DFT results

Formula  Symmetry  System  Method  Mean atomic volume [Å^3/atom]
In2CuGa3O6  C2/m  +1.5% (001) biaxial strain  DFT-PBEsol  12.4